Calculated properties

| formula | space group | method | result |
|---|---|---|---|
| Cs4MgBr6 | R-3c | DFT-r2SCAN | incompressibility 13 GPa; modulus of elasticity in shear 8 GPa; Young's modulus of elasticity 19 GPa |
| CsYTe2 | R-3m | DFT (LDA) | elastic stiffness c13 23.09 GPa; elastic stiffness c33 62.68 GPa; elastic stiffness c44 23.82 GPa; Poisson's ratio from the Hill-averaged bulk and shear moduli 0.261; polycrystalline longitudinal sound velocity 3.271 km s⁻¹; vt (polycrystal) 1.862 km s⁻¹ |
| zirconium monophosphide | P63/mmc | PET-OMAD, Reuss's bound at 300 K (on a structure that the potential relaxed and DFT didn't) | MLFF Reuss bound on the bulk modulus at T = 300 K 129 GPa |
| Li4NiCrN4 | P2/c | DFT-r2SCAN | net spin moment 0.00 Bohr magnetons per atom |